{"compound": "CdSiGeO₅", "space_group": "C2/c", "method": "PBEsol", "cell volume V (32 atoms) [Å³]": 339.0}
{"compound": "Ga₃AlRh₄Y₂", "space_group": "Amm2", "method": "r²SCAN", "cell volume V (20 atoms) [Å³]": 353.1, "volume per atom [Å³]": 17.66}
{"compound": "SrCaAgSi3", "space_group": "Fmmm", "method": "r²SCAN", "cell volume V [Å³]": 1091, "number of formula units Z": 8}
{"compound": "In2GaBi3", "space_group": "I-4m2", "method": "PET-OMat-S (machine-learned potential)", "cell volume V (12 atoms) [Å³]": 457.9}
{"compound": "GeHfO₃", "space_group": "R3m", "method": "PET-OMAD-S (machine-learned potential)", "cell volume V (hexagonal axes, Z = 3) [Å³]": 207.6}
{"compound": "fluorite cadmium fluoride", "method": "r²SCAN", "cell volume V (12 atoms) [Å³]": 157.8}
{"compound": "NdMn6Si3Ge3", "space_group": "P3m1", "method": "MACE-MPA-0 (machine-learned potential)", "cell volume V [Å³]": 186.4, "number of atoms in the cell": 13}
{"compound": "BaMg2Ge2", "space_group": "Fmmm", "method": "LDA", "cell volume V [Å³]": 473.1, "number of atoms in the cell": 20}
{"compound": "Fe₄V₄CO", "space_group": "Pmmm", "method": "PBEsol", "remark": "doubtful", "cell volume V (Z = 1) [Å³]": 109.6}
{"compound": "ruthenium", "method": "RPBE", "cell volume V [Å³]": 27.92, "number of atoms in the cell": 2, "volume per atom [Å³]": 13.96}
{"compound": "Cd2Zn2S3Se", "space_group": "P3m1", "method": "rev-vdW-DF2", "cell volume V (8 atoms) [Å³]": 190.7}
{"compound": "arsenic pentachloride", "space_group": "Pmmn", "method": "rev-vdW-DF2", "cell volume V (12 atoms) [Å³]": 334.6}
{"compound": "InAu₇Ni", "space_group": "P312", "method": "r²SCAN", "cell volume V [Å³]": 153.9, "number of atoms in the cell": 9, "volume per atom [Å³]": 17.10}
{"compound": "GaGe₂Sb", "space_group": "R3m", "method": "r²SCAN", "cell volume V (hexagonal axes) [Å³]": 310.8, "number of formula units Z": 3}
{"compound": "AgLaSb₂", "space_group": "P4/nmm", "method": "r2SCAN+rVV10", "cell volume V (8 atoms) [Å³]": 211.4, "volume per atom [Å³]": 26.43}
{"compound": "Sc2Co2Al", "space_group": "Immm", "method": "OFR2", "cell volume V (Z = 2) [Å³]": 154.6, "volume per atom [Å³]": 15.46}
{"compound": "EuZnPBr", "space_group": "R-3m", "method": "r2SCAN+rVV10", "cell volume V (hexagonal axes, Z = 6) [Å³]": 591.8}
{"compound": "SnBeAs₂", "space_group": "R3m", "method": "PBE", "cell volume V (hexagonal axes) [Å³]": 275.4, "number of atoms in the cell": 12}
{"compound": "HgTeS₃", "space_group": "Pnma", "method": "r2SCAN+rVV10", "cell volume V [Å³]": 478.6, "number of atoms in the cell": 20, "volume per atom [Å³]": 23.93}
{"compound": "LaVAl2", "space_group": "P63/mmc", "method": "r²SCAN", "cell volume V [Å³]": 505.2, "number of formula units Z": 6, "volume per atom [Å³]": 21.05}
{"compound": "Sc₂Ba₂P₂O", "space_group": "I4/mmm", "method": "r²SCAN", "cell volume V [Å³]": 389.4, "number of atoms in the cell": 14}
{"compound": "Cu₂Y₂Mg₃", "space_group": "Cmmm", "method": "PET-OMat-S (machine-learned potential)", "cell volume V [Å³]": 314.3, "number of formula units Z": 2}
{"compound": "Ti₆CN₅", "space_group": "C2/m", "method": "MACE-MPA-0 (machine-learned potential)", "cell volume V (24 atoms) [Å³]": 229.8, "volume per atom [Å³]": 9.575}
{"compound": "Ga2Te5", "space_group": "C2/m", "method": "PBEsol", "cell volume V (Z = 2) [Å³]": 409.3}